| Formula | Space group | Method | Compression modulus [GPa] |
|---|---|---|---|
| ScRhPtIn | I-4m2 | r2SCAN | 164 |
| C₂₀H₂₀I₂N₈ | P-1 | r²SCAN+rVV10 | 14 |